rock-salt vanadium monocarbide by GFN1-xTB (tight binding) (remark: without LO-TO splitting) → highest-frequency Γ mode without LO–TO splitting 429 1/cm
PbGe7SeTe7 [Cm], -4.5% uniaxial strain along [100], other dimensions held by hybrid DFT (HSE06) → calculated Eg^dir 0.603 eV